DFT results

UH2Br2 in C2/m was studied in r²SCAN+rVV10, where its cell volume V (Z = 2) equals 179.5 Å³.
Ga4NPAs2 in I-42m was studied in DFT-HSE06, where its cell volume V equals 300.7 Å³ and its number of atoms in the cell equals 16.
Within DFT-PBEsol, AuGaS2 in No. 122 is found to have a cell volume V of 332.0 Å³ and a number of formula units Z of 4.
Cu2SnSiP4 in No. 40 was studied in DFT-r2SCAN, where its cell volume V equals 616.0 Å³ and its number of formula units Z equals 4.
BaLa2O4 in No. 63 was studied in SevenNet-l3i5 (machine-learned potential), where its cell volume V equals 524.3 Å³ and its number of formula units Z equals 4.
P4S5 in P21/m was studied in r²SCAN+rVV10, where its cell volume V equals 413.5 Å³, its number of formula units Z equals 2 and its volume per atom equals 22.97 Å³.
Within DFT-r2SCAN, TlIn3S5 in No. 11 is found to have a cell volume V of 442.3 Å³, a number of atoms in the cell of 18 and a volume per atom of 24.57 Å³.
Within DFT-r2SCAN, Na4Al3Ge3O12Cl in P-43n is found to have a cell volume V (Z = 2) of 736.5 Å³.
Within SevenNet-l3i5 (machine-learned potential), Pd2TeSe in No. 187 is found to have a cell volume V of 296.8 Å³ and a number of atoms in the cell of 12.
Within DFT (LDA), MgZn3O4 in No. 12 is found to have a cell volume V of 148.2 Å³, a number of atoms in the cell of 16 and a volume per atom of 9.263 Å³.
KMg2Cd2As3 in No. 166 was studied in mBEEF, where its cell volume V (hexagonal axes, Z = 3) equals 617.5 Å³.
Within DFT-PBEsol, CrS in No. 194 (remark: not the ground state) is found to have a cell volume V (Z = 2) of 53.55 Å³ and a volume per atom of 13.39 Å³.
Pd6AgAl2 in Fmmm was studied in DFT-PBEsol, where its cell volume V equals 522.4 Å³, its number of atoms in the cell equals 36 and its volume per atom equals 14.51 Å³.
Within DFT-r2SCAN, GdIn in P4/mmm is found to have a cell volume V (Z = 1) of 53.80 Å³.
Within HSEsol, Ca2Al3O6 in No. 217 is found to have a cell volume V (44 atoms) of 715.9 Å³.
Within LAK, L12 PtFe3 in No. 221 is found to have a cell volume V of 55.00 Å³ and a number of formula units Z of 1.
Within DFT-PBE, SnGe in No. 186 is found to have a cell volume V of 119.2 Å³, a number of formula units Z of 2 and a volume per atom of 29.81 Å³.
elpasolite Cs2KScCl6 in No. 225 was studied in r²SCAN0, where its cell volume V (40 atoms) equals 1296 Å³.
Within rVV10, ErSBr in Pmmn is found to have a cell volume V (6 atoms) of 172.6 Å³.
Within MS-PBEl, Hf2GeN in No. 194 is found to have a cell volume V of 120.6 Å³ and a number of formula units Z of 2.
HeK4ZnAs2 in No. 166 was studied in DFT-r2SCAN, where its cell volume V (hexagonal axes, Z = 3) equals 769.0 Å³ and its volume per atom equals 32.04 Å³.
Within DFT-r2SCAN, YPtP in No. 187 is found to have a cell volume V of 57.09 Å³, a number of atoms in the cell of 3 and a volume per atom of 19.03 Å³.
Ga3P2As in Imm2 was studied in PET-OMat-S (machine-learned potential), where its cell volume V (12 atoms) equals 261.4 Å³.
Within DFT-r2SCAN, YPtSb in No. 216 is found to have a cell volume V of 285.4 Å³ and a number of atoms in the cell of 12.